formula & symmetry & functional & cell volume (36 atoms) [Å³] & volume per atom [Å³] \\
\hline
CsI6RbSn & F-43m, cubic & r2SCAN+D3(BJ) & 1568 & 43.56 \\